DFT results

| Crystal | Space group | Theory | Result |
|---|---|---|---|
| TaNbNiPt | P4mm | r2SCAN | free-carrier plasma energy without interband screening 4.75 eV; minimum unscreened ħω_p over polarizations 3.88 eV; energy of the lowest plasmon mode 15.98 eV; opaque-surface solar absorptance α_sol 41 %; visible light transmission (VLT) through a 10 nm film 15 %; spectral width of the hyperbolic regime 0.00 eV |
| Sc2GeAs | R-3m | r2SCAN | free-carrier plasma energy without interband screening 4.29 eV; minimum unscreened ħω_p over polarizations 2.66 eV; energy of the lowest plasmon mode 16.76 eV; opaque-surface solar absorptance α_sol 50 %; visible light transmission (VLT) through a 10 nm film 40 %; spectral width of the hyperbolic regime 0.00 eV |
| IrLa6Rh2Ru | R3, rhombohedral | r2SCAN | free-carrier plasma energy without interband screening 2.66 eV; minimum unscreened ħω_p over polarizations 2.48 eV; energy of the lowest plasmon mode 9.89 eV; opaque-surface solar absorptance α_sol 47 %; visible light transmission (VLT) through a 10 nm film 24 %; spectral width of the hyperbolic regime 0.00 eV |
| Co6FeMo | P4/mmm, tetragonal | r2SCAN | free-carrier plasma energy without interband screening 4.04 eV; LSPR quality factor −ε′/ε″ (λ = 633 nm) 0.24; opaque-surface solar absorptance α_sol 32 %; visible light transmission (VLT) through a 10 nm film 11 %; spectral width of the hyperbolic regime 0.00 eV; avg. Im ε_inter for λ from 800 to 2500 nm 59 |
| Hf3Sc | P6_3/mmc, hexagonal | r2SCAN | free-carrier plasma energy without interband screening 3.20 eV; minimum unscreened ħω_p over polarizations 3.08 eV; energy of the lowest plasmon mode 8.43 eV; opaque-surface solar absorptance α_sol 44 %; visible light transmission (VLT) through a 10 nm film 19 %; spectral width of the hyperbolic regime 0.00 eV |
| AuLa2Zn3 | Fmmm, orthorhombic | r2SCAN | free-carrier plasma energy without interband screening 3.78 eV; minimum unscreened ħω_p over polarizations 3.65 eV; energy of the lowest plasmon mode 12.22 eV; LSPR quality factor −ε′/ε″ (λ = 633 nm) 0.74; opaque-surface solar absorptance α_sol 34 %; visible light transmission (VLT) through a 10 nm film 33 % |
| GeNbRh | Pnma, orthorhombic | r2SCAN | free-carrier plasma energy without interband screening 1.63 eV; minimum unscreened ħω_p over polarizations 1.45 eV; energy of the lowest plasmon mode 21.78 eV; opaque-surface solar absorptance α_sol 42 %; visible light transmission (VLT) through a 10 nm film 18 %; spectral width of the hyperbolic regime 0.00 eV |
| Al3CoRu2 | P4/mmm, tetragonal | r2SCAN | free-carrier plasma energy without interband screening 5.41 eV; energy of the lowest plasmon mode 22.95 eV; LSPR quality factor −ε′/ε″ (λ = 633 nm) 0.19; opaque-surface solar absorptance α_sol 40 %; visible light transmission (VLT) through a 10 nm film 42 %; avg. Im ε_inter for λ from 800 to 2500 nm 24 |